Simulation summary

[r2SCAN] Au₇AgCuSn₃ (Imm2): conventional cell volume = 443.3 Å³, number of formula units Z = 2